Simulation summary

Calculations on YCu3Ge (P4mm, No. 99) with GAM yield a unit-cell volume (Z = 1) of 85.83 Å³ and a volume per atom of 17.17 Å³.
Calculations on Bi3Sb2Te2 (C2/m) with r²SCAN+rVV10 yield a cell volume (14 atoms) of 486.9 Å³.
Calculations on Ca4IrN3 (P21/m, No. 11) with DFT (r2SCAN) yield a unit cell volume (Z = 2) of 289.1 Å³.
Calculations on Fe2Co (P-3m1) with DFT (r2SCAN) yield a conventional cell volume (3 atoms) of 34.38 Å³ and a volume per atom of 11.46 Å³.